| Formula | Space group | Case | Method | Electronic heat capacity coefficient γ [mJ/(mol K²)] | measured |
|---|---|---|---|---|---|
| triclinic LaO₄Pd | P1̄ | - | PBEsol+DMFT | 30.972 | - |
| VGa | Cmcm | - | PBEsol+DMFT | 3.728 | - |
| L10 PtV | - | - | PBEsol+DMFT | 4.466 | - |
| monoclinic CoGa₃Y₂ | Cm | on the lattice of Y2CoSn3 | PBEsol+DMFT | 15.888 | - |
| A15 Cr₃Si | - | - | PBEsol+DMFT | 7.768 | - |
| HfRh3 | Pm-3m | - | PBEsol+DMFT | 8.540 | Sommerfeld coefficient 10.16 mJ/(mol K²) (annealed 3 h at 1700 C, low-temperature specific heat) |
| tetragonal Al₂Co₃Cu | P4/mmm | - | PBEsol+DMFT | 17.598 | - |
| 1T-Se₂V | - | +0.8% biaxial strain in the (0001) plane | PBEsol+DMFT | 13.122 | - |
| hexagonal CoRu₃ (0001) surface | P6₃/mmc | 4.2 Å film | PBEsol+DMFT | 21.744 | - |
| rhombohedral CoRh₄ | R3̄m | - | PBEsol+DMFT | 33.910 | - |
| tetragonal Co₂MgTa | P4/mmm | -0.8% biaxial strain in the (001) plane | PBEsol+DMFT | 13.628 | - |
| tetragonal Ge₃Nb₄W (1 0 0) surface | I4/mcm | 10.0 Å film | PBEsol+DMFT | 14.656 | - |
| cubic NTaTi₃ | Pm3̄m | on the lattice of Hf3TaN | PBEsol+DMFT | 9.065 | - |
| MnW2B4 | Immm | - | PBEsol+DMFT | 41.832 | - |
| trigonal S₇Se₃Sn₃V₂ | P3m1 | - | PBEsol+DMFT | 106.28 | - |
| monoclinic Se₂SnTe₂Ti | P2/m | isolated sheet, 1 layer | PBEsol+DMFT | 3.552 | - |